Simulation summary

We ran DFT (PBE) on Zr₄Ir₇Ge₆ (space group Im3̄m) and found that its unit cell volume is 557.9 Å³ and its number of formula units Z is 2.

When Na2Li2Ba3SrH12 (space group P-4m2) is calculated with SevenNet-l3i5 (machine-learned potential), the volume of the unit cell is 271.4 Å³, the number of formula units Z is 1 and the volume per atom is 13.57 Å³.

When GaAl₂N₃ (space group Imm2) is calculated with HSE06 hybrid DFT, the cell volume V (12 atoms) is 128.5 Å³.

We ran r²SCAN+rVV10 on Mn3Sn (space group Pm-3m) (remark: not the ground state) and found that its unit cell volume (Z = 1) is 65.50 Å³.

We ran rev-vdW-DF2 on GeIn₂Te₄ (space group R3m) and found that its unit cell volume (hexagonal axes) is 629.1 Å³ and its number of formula units Z is 3.

We ran HISS on InNiGaF₆ (space group P312) and found that its unit cell volume is 144.7 Å³ and its number of atoms in the cell is 9.

When In₄NSb₃ (space group Pmm2) is calculated with r²SCAN+SOC, the unit cell volume is 232.5 Å³ and the number of formula units Z is 1.

When CsAlO₂ (space group Fd3̄m) is calculated with DFT (PBE), the unit-cell volume (32 atoms) is 558.3 Å³.

We ran mBEEF on CaNiAgSi₂ (space group F222) and found that its cell volume V (20 atoms) is 340.0 Å³.

We ran DFT (PBE) on ordered Mg₀.₂₅Hg₀.₂₅Zn₀.₅S (space group P3m1) and found that its cell volume is 180.1 Å³ and its number of atoms in the cell is 8.

When Na2BiInSe4 (space group P2/m) is calculated with SevenNet-0 (machine-learned potential), the volume of the conventional unit cell is 211.2 Å³, the number of atoms in the cell is 8 and the volume per atom is 26.40 Å³.

When Mn₈CN (space group Fm3̄m) is calculated with r2SCAN meta-GGA, the unit cell volume (Z = 4) is 515.3 Å³ and the volume per atom is 12.88 Å³.